Simulation summary

When AuTlSe2 (space group C2) is calculated with PBEsol, the unit cell volume is 217.1 Å³, the number of atoms in the cell is 8 and the volume per atom is 27.14 Å³. When K2ZrGe2O7 (space group C2/c) is calculated with HSE06, the unit cell volume is 703.7 Å³, the number of atoms in the cell is 48 and the volume per atom is 14.66 Å³. When orthorhombic Cu₅NiSn₂ (space group Pmm2) is calculated with SevenNet-0 (machine-learned potential), the cell volume V is 112.6 Å³, the number of atoms in the cell is 8 and the volume per atom is 14.08 Å³. We ran r2SCAN on cubic Y₃SnN (space group Pm-3m) (remark: doubtful: two programs disagree under PBEsol) and found that its cell volume V (5 atoms) is 110.0 Å³. We ran PBE+D3(BJ) on monoclinic As₂Te₃ (arsenic telluride) (space group C2/m) and found that its cell volume V is 544.2 Å³, its number of formula units Z is 4 and its volume per atom is 27.21 Å³. When hexagonal CsMgCl3 (space group P63/mmc) is calculated with PBEsol, the cell volume (10 atoms) is 276.4 Å³. We ran PBEsol on rhombohedral Sn₂Se₃ (tin sesquiselenide) (space group R-3c) and found that its unit cell volume (hexagonal axes) is 821.8 Å³ and its number of formula units Z is 6. When V2H (space group C222) is calculated with r2SCAN, the volume of the conventional unit cell is 58.13 Å³ and the number of formula units Z is 2. We ran r2SCAN on monoclinic Ba₂Zn₃HgAl₂Ge₂ (space group C2) and found that its cell volume (20 atoms) is 452.3 Å³ and its volume per atom is 22.62 Å³. When tetragonal CuMg₂InSe₄ (space group I-42m) is calculated with r2SCAN+rVV10, the unit cell volume (Z = 2) is 401.9 Å³. When Sc2RhGa3 (space group P63/mmc) is calculated with r2SCAN, the volume of the conventional unit cell (Z = 2) is 199.4 Å³. We ran r2SCAN on CdGeP2 (space group P-4m2) and found that its cell volume is 90.01 Å³ and its number of atoms in the cell is 4. We ran r2SCAN on monoclinic La₂CoOs₃B₄ (space group C2) and found that its unit cell volume is 296.6 Å³, its number of formula units Z is 2 and its volume per atom is 14.83 Å³. When orthorhombic MnFeO₃ (space group Pnma) is calculated with r2SCAN+rVV10, the unit-cell volume (Z = 4) is 218.4 Å³. When orthorhombic Nb₅Pt (space group Cmmm) is calculated with r2SCAN, the volume of the conventional unit cell is 209.5 Å³, the number of formula units Z is 2 and the volume per atom is 17.46 Å³. When Ag2GeSSe2 (space group Cmc21) is calculated with PET-OMAD-S (machine-learned potential), the conventional cell volume is 565.0 Å³, the number of atoms in the cell is 24 and the volume per atom is 23.54 Å³. When N-niobium pentoxide is calculated with r2SCAN, the unit cell volume is 1584 Å³ and the number of atoms in the cell is 112. When monoclinic SrHOI (space group C2/m) is calculated with r2SCAN, the unit cell volume (Z = 4) is 384.0 Å³ and the volume per atom is 24.00 Å³. We ran r2SCAN+U on Sr3CuMnO6 (space group C2/c) and found that its volume of the unit cell is 581.2 Å³ and its number of atoms in the cell is 44. We ran r2SCAN+rVV10 on triclinic C₈H₃₄Al₂N₆O₁₆P₄ (space group P-1) and found that its unit-cell volume is 598.5 Å³ and its number of atoms in the cell is 70. When calcite calcium carbonate is calculated with r2SCAN, the volume of the conventional unit cell (hexagonal axes) is 367.8 Å³ and the number of atoms in the cell is 30. We ran r2SCAN on hexagonal W₄TiC₅ (space group P-6m2) and found that its cell volume (Z = 1) is 104.6 Å³ and its volume per atom is 10.46 Å³. We ran PBEsol+D3(BJ) on tetragonal Zn₈SeTe₇ (space group P-4m2) and found that its volume of the conventional unit cell is 419.8 Å³ and its number of formula units Z is 1. When orthorhombic Al₂PTaO₈ (space group Cmmm) is calculated with PBEsol, the unit cell volume (Z = 2) is 219.9 Å³ and the volume per atom is 9.164 Å³. We ran r2SCAN on triclinic Cs₄Li₄Cu₂Ga₂Se₅S₃ (space group P1) and found that its unit cell volume is 503.0 Å³ and its number of formula units Z is 1. When trigonal MgFe₂Ni₃Sb₃ (space group P3m1) is calculated with r2SCAN, the unit cell volume is 153.5 Å³ and the number of atoms in the cell is 9. When tetragonal Ca₂SnGeN₄ (space group I-42m) is calculated with r2SCAN, the unit cell volume is 241.4 Å³ and the number of formula units Z is 2. We ran r2SCAN on SrAg4Al6 (space group P-6m2) and found that its volume of the conventional unit cell (Z = 1) is 206.5 Å³ and its volume per atom is 18.77 Å³. We ran r2SCAN on triclinic Li₂IrO₃ (lithium iridate) (space group P-1) and found that its unit-cell volume is 106.7 Å³ and its number of formula units Z is 2. We ran AM05 on MgS (space group F-43m) and found that its volume of the conventional unit cell is 182.0 Å³, its number of atoms in the cell is 8 and its volume per atom is 22.75 Å³. We ran r2SCAN on rhombohedral HgCdSeS (space group R3m) and found that its unit cell volume (hexagonal axes) is 328.9 Å³ and its number of formula units Z is 3. We ran r2SCAN+U on rhombohedral KCoCl₃ (space group R-3c) and found that its unit-cell volume (hexagonal axes) is 694.2 Å³ and its number of formula units Z is 6.